First-principles data

compound & symmetry & method & remark & result \\
\hline
LaScTeO$_{6}$ & P$\bar{3}$1c, #163 & DFT-r2SCAN & - & isochoric heat capacity (50 K) 28.8 J/(mol K); isochoric heat capacity (100 K) 68.4 J/(mol K); isochoric heat capacity (200 K) 132.3 J/(mol K); isochoric heat capacity (298 K) 169.2 J/(mol K); isochoric heat capacity (600 K) 207.0 J/(mol K); isochoric heat capacity (1000 K) 217.8 J/(mol K) \\
Ag-substituted Ni$_{3}$Sn$_{2}$ (6 of 12 Ni sites) & - & DFT-r2SCAN & it fails the test of stability & volume change on forming from the elements -8.07 %; heat of formation -0.0772 eV/atom; energy above competing phases 0.094 eV/atom \\